V2MnGa in Ama2 by AM05 => density of states within about 0.2 eV of the Fermi level 0.769 states/eV per atom
rhombohedral KErS2 (0001) with a t-HfO2 (101) overlayer by r2SCAN+rVV10 with HSE06 band edges (remark: 4f levels left out) => valence offset (film less substrate) -5.33 eV, conduction offset (film less substrate) -2.22 eV
magnesium copper zinc selenide MgCuZn2Se4 in I-42m by MACE-MPA-0 (machine-learned potential) => elastic constant C44 25.00 GPa, Poisson's ratio (Hill average) 0.341, longitudinal speed of sound in a polycrystal 3.987 km/s, transverse speed of sound in a polycrystal 1.959 km/s, elastic Debye temperature 226.2 K
SrLaZnIn in F-43m by r²SCAN (remark: metallic, and in good metals electrons carry most of the heat) => electronic thermal conductivity by Wiedemann Franz at 300 K 12 W/(m K), bulk over shear modulus 1.69, longitudinal sound speed 3.59 km/s, transverse sound speed 2.06 km/s, mean sound speed 2.29 km/s, Debye temperature 219 K, minimum lattice thermal conductivity 0.44 W/(m K)
La7C2Bi3 in Cmmm by r2SCAN+rVV10 => absorption of a small sphere in water (400 to 700 nm) 12 μm²/μm³, absorption of a small sphere in water (700 to 1350 nm) 8.9 μm²/μm³
lutetium copper oxide LuCu2O4 in I41/a by r2SCAN+U => density 8.23 g/cm³, energy above competing phases -34 meV/atom
bismuth sulfide Bi8S3 in R-3m by rev-vdW-DF2 => volume 30.9 Å³/atom
lead carbide Pb7C2 in P21/m by r²SCAN => density 9.81 g/cm³, energy above competing phases 28 meV/atom, cohesive energy 3.86 eV/atom, states at Fermi level 0.39 per eV per atom